Computed values

## FeGaMn2N (space group C2/m, monoclinic)
r2SCAN results
unit cell volume (Z = 2): 119.6 Å³